Computed values

Hf2N2S (No. 164), holes in the valence band by HSE06 + spin-orbit coupling => highest power factor over relaxation time (with a coefficient of at least 100 microvolt per K, 900 K) 17 ×10¹⁰ W/(m K² s)
Ba2ScTaSe6 (No. 166) by r2SCAN+rVV10 => states at the Fermi level 0.018 per eV per atom